DFT results

## orthorhombic ordered Ba0.5Sr0.5SnO2 in Pmm2, No. 25
hybrid DFT (HSE06) results
volume of the conventional unit cell (8 atoms): 184.9 Å³

## Nb2WVS8 in Pmm2
r2SCAN+D3(BJ)-ATM results
volume of the conventional unit cell (Z = 1): 227.1 Å³

## rhombohedral Ba3SiS4O in R3m, No. 160
SevenNet-0+D3(BJ) (machine-learned potential) results
volume of the conventional unit cell (hexagonal axes): 747.0 Å³
number of formula units Z: 3
volume per atom: 27.67 Å³

## Fe2GeSi in Pmn21
MACE-MPA-0 (machine-learned potential) results
volume of the conventional unit cell: 100.7 Å³
number of formula units Z: 2

## monoclinic ordered HgS0.25Se0.75 in Pm, No. 6
r2SCAN+rVV10 results
volume of the conventional unit cell (8 atoms): 227.0 Å³
volume per atom: 28.38 Å³

## La2O2(CO3) in Ama2
DFT (r2SCAN) results
volume of the conventional unit cell: 461.1 Å³
number of formula units Z: 4

## rhombohedral Sn3Si3N8 in R-3m, No. 166
DFT (PBEsol) results
volume of the conventional unit cell (hexagonal axes): 446.5 Å³
number of formula units Z: 3

## tetragonal YCu3Ge in P4mm, No. 99
r2SCAN+SOC results
volume of the conventional unit cell (Z = 1): 81.31 Å³
volume per atom: 16.26 Å³

## Hf2ZrTiO8 in I-4
DFT (PBEsol) results
volume of the conventional unit cell: 259.4 Å³
number of formula units Z: 2
volume per atom: 10.81 Å³

## tetragonal ZnY2ScN in P4/mmm, No. 123
DFT (PBEsol) results
volume of the conventional unit cell: 97.38 Å³
number of atoms in the cell: 5
volume per atom: 19.48 Å³

## TaIrCu4 in F-43m
SevenNet-l3i5 (machine-learned potential) results
volume of the conventional unit cell: 307.1 Å³
number of atoms in the cell: 24
volume per atom: 12.79 Å³

## tetragonal CaHg4F10 in I4/m, No. 87
DFT (r2SCAN) results
volume of the conventional unit cell: 422.4 Å³
number of formula units Z: 2
volume per atom: 14.08 Å³